DFT results

| Formula | Space group | Method | Change in resistivity ρ on lowering the assumed scattering rate from Γ to Γ/10 [%] |
|---|---|---|---|
| FeZn7 | #225 | r2SCAN+DMFT at 600 K with a fixed double counting | 49 |
| Ba4Ag3Mn2O4Se4 | Ibam | PBEsol+DMFT at 600 K | 78 |